r2SCAN meta-GGA gives P solute in Cu a slope of the stacking-fault energy of -7.39 mJ/m² per at.%, a stacking-fault energy of the pure metal of 51.1 mJ/m² and a volume added per dissolved atom of 1.30 Å³.